Simulation summary

monoclinic Mg2Sn2GeO8 (No. 12); rigid-ion Morse (force field); unit cell volume: 307.4 Å³; number of atoms in the cell: 26
orthorhombic In3AsSb2 (No. 44); PET-MAD-S 1.6 (machine-learned potential); unit cell volume (12 atoms): 391.6 Å³
KLi2CuO2 (I4/mmm); SevenNet-l3i5 (machine-learned potential); unit cell volume: 161.3 Å³; number of atoms in the cell: 12
orthorhombic YTlOSe (No. 25); PBE; unit cell volume (4 atoms): 118.6 Å³
Cs2LiCo3F12 (C2/m); PBE+U; unit cell volume (Z = 2): 560.5 Å³
C15 HfCo2 (Fd-3m); PBE; unit cell volume (Z = 8): 325.9 Å³
hexagonal BaAg2 (No. 191); r²SCAN; unit cell volume: 89.21 Å³; number of atoms in the cell: 3
tetragonal CuMgO2 (No. 123); PBEsol; unit cell volume: 56.46 Å³; number of formula units Z: 1; volume per atom: 14.11 Å³
monoclinic La3CuO5 (No. 11); r2SCAN+rVV10; unit cell volume: 309.6 Å³; number of formula units Z: 2
orthorhombic Mo2Co2BeSi (No. 63); r²SCAN; unit cell volume (Z = 4): 278.6 Å³
LaCoGe2Si (Fmm2); PBEsol; unit cell volume: 350.5 Å³; number of formula units Z: 4
tetragonal CsRb3Ba4As2Sb2 (No. 107); HSE06; unit cell volume (24 atoms): 1160 Å³; volume per atom: 48.33 Å³